{"compound": "monoclinic ZnPdSr₄", "space_group": "C2/c", "method": "DFT (r2SCAN)", "theoretical density [g/cm³]": 3.91}
{"compound": "monoclinic NpHBr₆", "space_group": "C2/m", "method": "r2SCAN+rVV10", "Np spin moment magnitude (with SOC) [μB]": 2.17}